| compound | symmetry | functional | result |
|---|---|---|---|
| SrTiO3 | R3m | PET-OMat-S+D3(BJ) (machine-learned potential) | cell volume (hexagonal axes, 15 atoms) 180.6 Å³ |
| Hf₂S₂SeTe | Cm | r2SCAN+D3(BJ) | cell volume V 305.5 Å³; number of formula units Z 2 |
| In₂AlGaPAs₃ | Pmm2 | WC | cell volume V 197.7 Å³; number of formula units Z 1 |
| RhSc₂Y₂ | C2/c | r2SCAN meta-GGA | unit cell volume (Z = 4) 512.6 Å³ |
| SnZn₃Ti₁₂ | Im3̄m | r2SCAN meta-GGA | unit-cell volume 527.9 Å³; number of atoms in the cell 32; volume per atom 16.50 Å³ |
| Cd4S2TeSe | I-4 | DFT (PBEsol) | unit cell volume 444.4 Å³; number of formula units Z 2; volume per atom 27.78 Å³ |
| ZrNbW | Imma | r2SCAN meta-GGA | unit cell volume 231.4 Å³; number of atoms in the cell 12 |
| CdCa₂As₂ | Cmc2₁ | SevenNet-l3i5 (machine-learned potential) | conventional cell volume (Z = 4) 518.0 Å³ |